Simulation summary

r2SCAN gives a-Zr$_{67}$La$_{14}$B$_{19}$ (remark: a learned potential made the glass) a harmonic heat capacity (500 K) of 0.291 J/(g K) and a harmonic heat capacity (600 K) of 0.294 J/(g K). r2SCAN+rVV10 shifted to the HSE06 gap predicts that Rb$_2$SrUS$_4$ in P2/m has a calculated onset above band gap of 0.32 eV, an onset of direct absorption at 10 per μm of 3.37 eV, a direct absorption at 589 nm of 0.00 per μm and an efficiency of an ideal solar cell 0.5 μm thick by direct absorption of 5.0 %. r2SCAN+rVV10 predicts that Fe$_2$TaTe$_3$ in P2$_1$/m has a layer net moment of 4.77 μB per formula unit, a layer thickness between outermost nuclei of 3.98 Å, a layer strain when freed of 0.0 %, a layer spacing in the crystal of 7.12 Å and a shortest contact between layers of 3.88 Å. r2SCAN predicts that Ba$_4$MgSbO$_8$ in Cmmm has a plasma frequency of 1.19 eV, a rms Fermi velocity of 1.66 ×10⁵ m/s, a resistivity times mean free path of 67.8 ×10⁻¹⁶ Ω m², a lowest plasma frequency of 0.40 eV, a highest plasma frequency of 1.94 eV and a resistivity times mean free path along best axis of 28.3 ×10⁻¹⁶ Ω m². r2SCAN predicts that Hf$_3$GeO$_8$ in I-42m has a shear modulus of 54 GPa and a Young's modulus of 149 GPa. r2SCAN+rVV10 gives Cs$_8$CmO$_6$ in P-1 an energy above hull of 38 meV/atom, a cohesive energy of 3.42 eV/atom, a density of 5.72 g/cm³, a net moment of 6 μB per formula unit and a formation energy with spin-orbit coupling of -1.601 eV/atom. r2SCAN predicts that the Mössbauer signal from 119Sn nuclei in Ba$_2$Ca$_3$Al$_5$Sn in P-6m2 has an isomer shift against CaSnO3 or SnO2 (Sn) of 1.88 mm/s, a quadrupole splitting (Sn) of -0.76 mm/s, a field gradient Vzz (Sn) of 9.15 ×10²¹ V/m² and a field gradient's asymmetry (Sn) of 0.00. rev-vdW-DF2 predicts that LiH$_3$O$_2$ in C2/m (+1.5% biaxial strain in the (001) plane, other dimensions held) has an energy relative to the unstrained cell of 0.433 meV/atom and a mean in-plane stress, positive in tension of 1.371 GPa. r2SCAN+U gives Cs$_4$Rb$_2$ZnCoO$_5$ in Cm a net moment of 0.00 μB/atom. r2SCAN, without spin-orbit coupling, at 300 K gives chalcopyrite MgSnAs$_2$ in I-42d a density-of-states mass of the electrons of 0.10 mₑ and a density-of-states mass of the holes of 0.66 mₑ. r2SCAN gives V$_4$GeC$_2$S in P-6m2 a colour CIELAB (L*) of 76, a colour CIELAB (a*) of 3, a colour CIELAB (b*) of 4 and a colour CIELAB (C*) of 5. r2SCAN+rVV10 gives the (110) surface of C18H12Lu2O14 in P-1 (ending in half a plane of H2O2 over H, half a plane of H2O2 and 2 C, from the bulk band edges) a surface ionization energy of 6.99 eV. r2SCAN+rVV10 gives Zn$_2$BeCl$_6$ in C2/c a mean electron mass of 0.52 m_e. r2SCAN+rVV10 predicts that PaCl$_5$ (protactinium pentachloride) in C2/c has a gap slope with pressure of -65.4 meV/GPa, a calculated gap slope with log volume of 0.69 eV, a calculated least direct gap slope with log volume of 0.44 eV and a hydrostatic bulk modulus of 10.5 GPa. r2SCAN predicts that CaTa$_2$O$_3$(PO$_4$)$_2$ in C2/c (at 300 K) has a cubic forces at classical thermal displacements percent of harmonic of 13, a four phonon percent of heat carrying phonons scattering of 10 and a tunnelling percent of conductivity of 18. r2SCAN predicts that the (0001) surface of Cd4TlAs3 in R-3m has a surface ionization energy of 3.67 eV. PET-OMat, harmonic, on a structure that the potential relaxed and DFT didn't predicts that MnGeSi$_2$N$_5$ in P-1 has a lowest optical phonon at Γ (negative if imaginary) by a learned potential of 102 cm⁻¹, a highest phonon at Γ without the LO shift by a learned potential of 970 cm⁻¹, a lowest phonon among the waves that double the cell (negative if imaginary) by a learned potential of 58 cm⁻¹, a most imaginary phonon (negative, or 0 if there is none) by a learned potential of 0 cm⁻¹, a top of the phonon spectrum by a learned potential of 980 cm⁻¹ and a mean phonon frequency by a learned potential of 506 cm⁻¹. Boltzmann equation in r2SCAN+rVV10 predicts that ordered Hg$_{0.25}$Cd$_{0.75}$Se in Pmn2$_1$ (temperature: 300) has a mean lattice thermal conductivity at 300 K by the Boltzmann equation in r2SCAN of 1.09 W/(m K), a lattice thermal conductivity in its worst direction at 300 K by the Boltzmann equation in r2SCAN of 0.94 W/(m K), a ratio of the best direction's lattice thermal conductivity to the worst's at 300 K by the Boltzmann equation in r2SCAN of 1.31, a mean width of the phonons, as a share of their frequency, in r2SCAN with dispersion forces at 300 K of 3.3 % and a share of the lattice thermal conductivity that is tunnelling between modes at 300 K by the Boltzmann equation in r2SCAN of 10.99 %. r2SCAN + spin-orbit coupling gives electrons in SrCuTeF in P4/nmm a highest power factor over relaxation time (300 K) of 3.8 ×10¹⁰ W/(m K² s), a highest power factor over relaxation time (600 K) of 18 ×10¹⁰ W/(m K² s) and a highest power factor over relaxation time (900 K) of 43 ×10¹⁰ W/(m K² s). r2SCAN gives Zn$_4$P$_6$ON$_{12}$ in I-43m a field gradient Vzz (Zn) of -3.28 ×10²¹ V/m², a field gradient's asymmetry (Zn) of 0.00, a quadrupole coupling size (Zn) of 9.67 MHz, a highest NQR line (Zn) of 2.90 MHz, a field gradient Vzz (P) of -0.92 ×10²¹ V/m² and a field gradient's asymmetry (P) of 0.00. r2SCAN predicts that ordered YIn$_{0.25}$Al$_{0.75}$ in P4/mmm has an elastic constant (C11) of 84.1 GPa, an elastic constant (C12) of 55.8 GPa, an elastic constant (C13) of 56.0 GPa, an elastic constant (C33) of 81.6 GPa, an elastic constant (C44) of 63.9 GPa and an elastic constant (C66) of 64.6 GPa. r2SCAN+rVV10 gives CuAsS in R-3m a states at the Fermi level of 0.66 per eV per atom. r2SCAN predicts that CsAgP$_2$O$_6$ in P2$_1$/c has a distance to the next valence band of 0.00 eV. r2SCAN gives ZrIrPdIn in F-43m a nearest neighbours (Ir–In) of 2.83 Å, a nearest neighbours (Zr–Ir) of 2.83 Å and a nearest neighbours (Zr–Pd) of 2.83 Å. PBEsol predicts that Al$_2$TiN$_3$ in Cmmm has an energy of formation of -1.41 eV/atom. r2SCAN predicts that Sr$_5$Si$_2$Bi in I4/mcm has a shear modulus of 25.8 GPa, a Young's modulus of 61.9 GPa, a Poisson ratio of 0.20, a density of 4.29 g/cm³, a hydrostatic bulk modulus of 33.8 GPa and a universal anisotropy index of 0.15. r2SCAN gives Na$_4$CuAuAs$_2$ in C2/m a field gradient Vzz (Na) of -0.54 ×10²¹ V/m², a field gradient's asymmetry (Na) of 0.32, a quadrupole coupling size (Na) of 1.35 MHz, a highest NQR line (Na) of 0.686 MHz, a field gradient Vzz (Cu) of -7.56 ×10²¹ V/m² and a field gradient's asymmetry (Cu) of 0.50. r2SCAN gives MnFeCo$_2$ in Imm2 an elastic constant (C11) of 283 GPa, an elastic constant (C12) of 127 GPa, an elastic constant (C13) of 118 GPa, an elastic constant (C22) of 356 GPa, an elastic constant (C23) of 52.6 GPa and an elastic constant (C33) of 325 GPa. r2SCAN gives Ba2InTcO6 in Fm-3m a Curie temperature of 219 K, a mean field temperature of 274 K, a Curie Weiss temperature of 274 K and a magnon bandwidth of 95 meV. r2SCAN+rVV10 predicts that L10 NbIr(101) on top of rhombohedral aluminum fluoride (0001) has a shortest distance across of 2.09 Å and an interface dipole of -2.41 eV. r2SCAN gives Sc$_2$Mg$_2$Rh in I4/mmm a resistivity times mean free path along worst axis of 25.4 ×10⁻¹⁶ Ω m². PBEsol predicts that CsMg$_3$ZnBiAs$_2$ in Pmm2 has a hole mass (harmonic mean over directions) of 0.230 m_e.